First-principles data

formula & symmetry & theory & remark & relative energy vs. the Pm$\bar{3}$m polymorph [meV per atom] \\
\hline
Ti3In & I4/mmm & r2SCAN+rVV10 & doubtful: it includes the strain energy of another functional's geometry & -16.85 \\
trinickel aluminide & I4/mmm & LDA+SOC & doubtful: it includes the strain energy of another functional's geometry & 27.75 \\